First-principles data

Task: estimate the DFT (PBEsol) result for MgBa2Se2Cl2 (I4/mmm, #139).
Answer: unit cell volume (Z = 2) 414.1 Å³

Q: What does DFT (r2SCAN) give for Al2Ru2Ge (I4/mmm, #139)?
A: The conventional cell volume (10 atoms) is 136.7 Å³.

Q: What does PET-OMat-S (machine-learned potential) give for Al3InMg2Y3La3 (Imm2, #44)?
A: The volume of the unit cell (Z = 2) is 649.3 Å³ and the volume per atom is 27.05 Å³.

Task: estimate the r2SCAN+rVV10 result for FeCl4 (P2/m, #10).
Answer: unit cell volume (Z = 1) 112.7 Å³

Task: estimate the DFT (r2SCAN) result for GaIrMn (Pnma, #62).
Answer: unit-cell volume 169.6 Å³ and number of atoms in the cell 12

Task: estimate the DFT (r2SCAN) result for Ca2Bi2O5 (P-1).
Answer: unit-cell volume (Z = 6) 896.4 Å³

Q: What does DFT (r2SCAN) give for Rh4ScB4 (P42/nmc, #137)?
A: The cell volume V is 202.1 Å³ and the number of atoms in the cell is 18.

Q: What does r2SCAN+rVV10 give for PaO2I (C2/m)?
A: The unit cell volume is 702.7 Å³ and the number of atoms in the cell is 32.

Q: What does r2SCAN+U give for CrBiTeO6 (P-31c, #163)?
A: The volume of the conventional unit cell is 231.7 Å³ and the number of atoms in the cell is 18.

Task: estimate the optPBE-vdW result for Ta2Ni3Rh (Amm2).
Answer: cell volume V (Z = 2) 168.2 Å³

Q: What does PET-MAD-S 1.6 (machine-learned potential) give for Zr3SiN (Cmcm, #63)?
A: The unit-cell volume (Z = 4) is 333.1 Å³ and the volume per atom is 16.66 Å³.

Q: What does MACE-MPA-0 (machine-learned potential) give for Ni4Co2TaTi (Pmm2, #25)?
A: The unit cell volume (8 atoms) is 97.94 Å³.

Q: What does DFT (PBEsol) give for Be2KBO3Br2 (R32, #155)?
A: The volume of the conventional unit cell (hexagonal axes) is 478.9 Å³, the number of formula units Z is 3 and the volume per atom is 17.74 Å³.

Task: estimate the SevenNet-0 (machine-learned potential) result for GaAl2P3 (P3m1).
Answer: volume of the unit cell (6 atoms) 125.2 Å³

Q: What does DFT (r2SCAN) give for Cd2ZrY (P4/mmm, #123)?
A: The volume of the conventional unit cell is 94.59 Å³, the number of formula units Z is 1 and the volume per atom is 23.65 Å³.

Q: What does DFT (PBEsol) give for In2Ti (P4/mmm, #123)?
A: The cell volume is 71.32 Å³, the number of atoms in the cell is 3 and the volume per atom is 23.77 Å³.

Q: What does PBE+D3(BJ) give for ZrTe2 (P-3m1, #164)?
A: The volume of the unit cell (Z = 1) is 85.21 Å³ and the volume per atom is 28.40 Å³.

Task: estimate the LAK result for Zr4CP4 (I4/mmm, #139).
Answer: unit-cell volume 446.7 Å³ and number of atoms in the cell 18

Task: estimate the hybrid DFT (HSE06) result for Pb2Mn2Y (I4/mmm, #139) (remark: not the ground state).
Answer: unit cell volume 248.9 Å³ and number of formula units Z 2

Q: What does DFT (r2SCAN) give for GaInZnO4 (P2/m, #10)?
A: The conventional cell volume (Z = 2) is 163.1 Å³.

Task: estimate the DFT (PBE) result for monoclinic B2S3 (remark: it relaxed far from the starting structure).
Answer: conventional cell volume (40 atoms) 1070 Å³ and volume per atom 26.76 Å³

Q: What does PET-MAD-S 1.6 (machine-learned potential) give for Sn6Ge5Pb (P3m1, #156)?
A: The unit cell volume (12 atoms) is 369.4 Å³.

Q: What does DFT (PBE) give for ZrSnO4 (P2/c)?
A: The cell volume V (12 atoms) is 173.7 Å³.

Task: estimate the DFT (r2SCAN) result for Co2MoTa3 (Fmm2, #42).
Answer: cell volume (24 atoms) 358.3 Å³ and volume per atom 14.93 Å³